| Compound | Theory | Remark | Result |
|---|---|---|---|
| Ca2Sn(101)/RbN3(101) interface | r²SCAN+rVV10 | - | W_sep 0.56 J m⁻²; shortest nearest-neighbour distance across the interface 2.44 Å; interface dipole 2.34 eV |
| Pt(111)/Na(111) interface, fit 4 | r²SCAN+rVV10 | - | W_sep 2.19 J m⁻²; shortest nearest-neighbour distance across the interface 2.69 Å; contact potential difference Φ(Pt) − Φ(Na) 3.12 eV |
| ZnSe(110)/BeS(110) interface | r²SCAN+rVV10 | - | W_sep 0.172 J m⁻²; shortest nearest-neighbour distance across the interface 3.47 Å; interface dipole 0.00422 eV |
| AgInS2(110)/ZnSe(110) interface | r²SCAN+rVV10 | - | W_sep 1.10 J m⁻²; smallest atom-to-atom distance between the two slabs 2.29 Å; interface dipole 0.13 eV |
| NbAs(103)/Mg2Ge(111) interface | r²SCAN+rVV10 | this method failed a lab check: work of separation | W_sep 1.04 J m⁻² |
| MgI2(0001)/trigonal La2O3(01-11) interface | r²SCAN+rVV10 | - | W_sep 0.28 J m⁻²; shortest nearest-neighbour distance across the interface 3.32 Å; interface dipole -0.07 eV |
| TaC(100)/WC(10-10) interface | r²SCAN+rVV10 | - | W_sep 2.76 J m⁻²; shortest nearest-neighbour distance across the interface 1.54 Å; contact potential difference Φ(TaC) − Φ(WC) -1.72 eV |
| Pt(100)/GeSe(100) interface | r²SCAN+rVV10 | this method failed a lab check: work of separation | W_sep 2.09 J m⁻² |
| Ge(110)/ScAl3N4(010) [wurtzite (11-20)] interface | r²SCAN+rVV10 | - | W_sep 1.47 J m⁻²; shortest nearest-neighbour distance across the interface 1.92 Å; interface dipole 1.68 eV |
| TiC(100)/Pd7Se4(010) interface | r²SCAN+rVV10 | - | W_sep 1.90 J m⁻²; shortest nearest-neighbour distance across the interface 2.00 Å; contact potential difference Φ(TiC) − Φ(Pd7Se4) -0.41 eV |
| Ba2NF(01-12)/CaMg2Bi2(0001) interface, fit 2 | r²SCAN+rVV10 | - | W_sep 0.756 J m⁻²; shortest nearest-neighbour distance across the interface 2.00 Å; interface dipole -1.57 eV |
| Cs2O(0001)/SrO2(001) interface | r²SCAN+rVV10 | - | W_sep 0.281 J m⁻²; shortest nearest-neighbour distance across the interface 3.07 Å; interface dipole -0.297 eV |
| ZrN(100)/AlInN2(010) [wurtzite (10-10)] interface | r²SCAN+rVV10 | this method failed a lab check: work of separation | W_sep 2.18 J m⁻² |
| CoSi(111)/Pt2Si3(0001) interface | r²SCAN+rVV10 | - | W_sep 3.31 J m⁻²; shortest nearest-neighbour distance across the interface 2.13 Å; contact potential difference Φ(CoSi) − Φ(Pt2Si3) 0.79 eV |
| Dy2O3(110)/Y2O3(110) interface | r²SCAN+rVV10 | - | W_sep 3.09 J m⁻²; shortest nearest-neighbour distance across the interface 2.24 Å; interface dipole -0.103 eV |
| Fm-3m Ag(100) on R-3m Ba3P2O8(0001), fit 2 | r²SCAN+rVV10 | this method failed a lab check: work of separation | W_sep 0.407 J m⁻² |
| BaF2(111)/LuNbO4(010) interface | r²SCAN+rVV10 | - | W_sep 0.715 J m⁻²; shortest nearest-neighbour distance across the interface 2.14 Å; interface dipole -1.20 eV |
| Pm-3m ErMg(111) on P63/m AcBr3(10-10) | r²SCAN+rVV10 | this method failed a lab check: work of separation | W_sep 0.54 J m⁻² |
| Bi2TeO5(100)/SiGe(110) interface | r²SCAN+rVV10 | - | W_sep 1.05 J m⁻²; shortest nearest-neighbour distance across the interface 1.60 Å; interface dipole -1.01 eV |
| In(001)/HoRh(110) interface, fit 2 | r²SCAN+rVV10 | - | W_sep 2.17 J m⁻²; shortest nearest-neighbour distance across the interface 2.64 Å; contact potential difference Φ(In) − Φ(HoRh) 0.294 eV |
| ZnSnP2(100)/InGaP2(001) [zincblende (100)] interface, fit 2 | r²SCAN+rVV10 | - | W_sep 2.29 J m⁻²; smallest atom-to-atom distance between the two slabs 2.35 Å; interface dipole -0.13 eV |
| R-3m MgCN2(11-20) on P63mc CdSe(11-20) | r²SCAN+rVV10 | - | W_sep 0.658 J m⁻²; shortest nearest-neighbour distance across the interface 2.35 Å; interface dipole -0.661 eV |
| TiPtSn(110)/Cu3VS4(110) interface | r²SCAN+rVV10 | - | W_sep 1.63 J m⁻²; shortest nearest-neighbour distance across the interface 2.29 Å; interface dipole -1.14 eV |
| P63/mmc CaIn2P2(0001) on I-42m Ag2BaGeS4(100) | r²SCAN+rVV10 | - | W_sep 1.26 J m⁻²; shortest nearest-neighbour distance across the interface 2.47 Å; interface dipole -0.40 eV |
| RuB2(001)/CdSnAs2(110) interface | r²SCAN+rVV10 | this method failed a lab check: work of separation | W_sep 2.14 J m⁻² |
| Cu6Sn5(100)/Ni3Se2(01-12) interface | r²SCAN+rVV10 | - | W_sep 1.49 J m⁻²; shortest nearest-neighbour distance across the interface 2.33 Å; contact potential difference Φ(Cu6Sn5) − Φ(Ni3Se2) -0.31 eV |
| GaP(110)/hexagonal MoS2(0001) interface | r²SCAN+rVV10 | - | W_sep 0.265 J m⁻²; shortest nearest-neighbour distance across the interface 3.37 Å; interface dipole -0.0801 eV |
| NiAl(111)/rhombohedral InSe(0001) interface | r²SCAN+rVV10 | this method failed a lab check: work of separation | W_sep 1.25 J m⁻² |
| CsAuCl3(001)/LiCl(100) interface, fit 2 | r²SCAN+rVV10 | - | W_sep 0.184 J m⁻²; shortest nearest-neighbour distance across the interface 2.50 Å; interface dipole -0.630 eV |
| P6/mmm ScB2(10-11) on Fm-3m RbI(110) | r²SCAN+rVV10 | this method failed a lab check: work of separation | W_sep 0.40 J m⁻² |
| YNiSb(110)/GaAs(110) interface | r²SCAN+rVV10 | - | W_sep 1.35 J m⁻²; shortest nearest-neighbour distance across the interface 2.39 Å; interface dipole -0.99 eV |
| SrPd2(100)/t-HfO2(001) interface | r²SCAN+rVV10 | this method failed a lab check: work of separation | W_sep 1.24 J m⁻² |